| Crystal | Symmetry | Functional | Isochoric specific heat at 298 K [J/(g K)] |
|---|---|---|---|
| Mg$_{2}$GeO$_{4}$ | Imma, No. 74 | r2SCAN | 0.667 |
| Ba$_{2}$ZnSb$_{2}$ | Cmc2$_{1}$, No. 36 | r2SCAN+rVV10 | 0.210 |